formula	method	remark	minimum thermal conductivity at 300 K (Cahill-Pohl model) [W m-1 K-1]	high-temperature minimum thermal conductivity (Cahill model) [W m-1 K-1]	longitudinal sound speed c_L [km s⁻¹]	shear wave speed [km s⁻¹]
amorphous C43H32B25 at 2.374 g/cm³	r²SCAN+rVV10	a learned potential made the glass; the glass is under strong stress	2.0	4.7	12.8	7.18
glassy Ge0.29Se0.71	r²SCAN+rVV10	a learned potential made the glass; its conductivities tend to be high	0.24	0.24	2.07	1.14